First-principles data

| compound | space group | case | functional | result |
|---|---|---|---|---|
| rutile SnO₂ | P4₂/mnm, no. 136 | Pd incorporated on the Sn sublattice | DD-RSH-CAM | ZPL of the conduction-band-to-defect transition (initial charge state +1) 2.65 eV; Franck–Condon shift for electron capture at charge +1 1.11 eV; mean phonon energy ħω for electron capture at q = +1 51 meV; Huang–Rhys factor (lower bound) for electron capture in the +1 charge state 21.6; classical electron capture barrier for charge state +1 0.54 eV; luminescence peak if a centre of charge +1 captures an electron radiatively 1.54 eV |
| CsBa₂UO₅ | Immm, no. 71 | - | HSE | calculated band gap E_g 3.42 eV |
| LaZnGa₄ | Cmcm, no. 63 | - | r²SCAN | La 5d PDOS per atom integrated over occupied states 2.4; lanthanum 5d band centre (filled states only, Fermi level at zero) -2.79 eV; La 4f PDOS per atom integrated over occupied states 0.2; lanthanum 4f band centre (filled states only, Fermi level at zero) -1.47 eV; Zn 3d PDOS per atom integrated over occupied states 9.9; zinc 3d band centre (filled states only, Fermi level at zero) -8.08 eV |
| FeRe₂O₈ | C2/m, no. 12 | - | r²SCAN+U+rVV10 | mean Bader effective charge Q_B of Fe 1.65 e; mean Bader effective charge Q_B of Re 2.96 e; mean Bader effective charge Q_B of O -0.95 e |